## VPt9Zn2 [P4/mmm]
r2SCAN + SOC results
MAE density: -0.27 MJ/m³
anisotropy energy E_ani: -0.29 meV per magnetic atom

## Ag2Ta4O11 [R-3c]
r2SCAN shifted to the HSE06 gap results
direct absorption edge (α = 1 μm⁻¹): 4.43 eV
calculated onset–gap separation (E_onset − E_gap): 0.30 eV
direct absorption edge (α = 10 μm⁻¹): 4.57 eV
direct absorption coefficient at 589 nm: 0.00 per μm
ideal solar conversion efficiency of a 0.5 micron thick PV cell without phonon-assisted absorption: 0.0 %

## Zr3NbMg2C2 [P3m1], P3m1 order with 17% unlike pairs
r2SCAN results
mean density of states in a window of roughly ±0.4 eV centred on EF: 0.677 states/eV per atom

## K3PdO2 [Pnnm]
r2SCAN results
formation energy relative to the convex hull: 59 meV/atom
crystal binding energy relative to isolated atoms: 3.08 eV per atom
crystal density: 3.19 g/cm³

## NaGeVSe3 [P2_1/m, monoclinic]
r2SCAN+rVV10 results
Js: 0.17 T

## MnNa2P2O7 [P-1, triclinic]
r2SCAN+U results
maximum phonon frequency: 1238 cm^-1
highest LO phonon frequency at Γ: 1238 cm^-1
⟨ωph⟩: 439 cm^-1
θD (from mean phonon frequency): 842 K
largest phonon DOS gap: 212 cm^-1
zero-point energy: 81.6 meV/atom

## amorphous TeO2, C on O's site, mean over sites
HSE06 results
remark: this method failed its lab check; a learned potential made the glass; the carrier often lies away from the defect
(+/2+) double donor level above the valence band: 2.45 eV
(+/2+) double donor level below the conduction band: 1.47 eV
(0/+) donor level above the valence band: 1.62 eV
(0/+) donor level below the conduction band: 2.30 eV
(-/0) acceptor level above the valence band: 2.77 eV
(-/0) acceptor level below the conduction band: 1.15 eV

## InScTeO6 [P321, trigonal]
HSE06 results
calculated Eg (direct): 4.79 eV

## RhRb5TeO2 [P4/mmm, tetragonal]
LDA results
net magnetization: 0.22 μ_B/atom

## NiAs on InAlP2(001)
r2SCAN results
γ_int: 0.81 J/m2

## rhombohedral YOF(01-12) covered by orthorhombic Ag3AsS4(010), fit 2
r2SCAN+rVV10 with HSE06 band edges results
valence-band edge of Ag3AsS4 above that of YOF: 2.11 eV
conduction-band edge of Ag3AsS4 above that of YOF: -2.97 eV

## Pt2PoSe3 [C2/m, monoclinic]
r2SCAN+rVV10 results
ΔHf: -0.35 eV per atom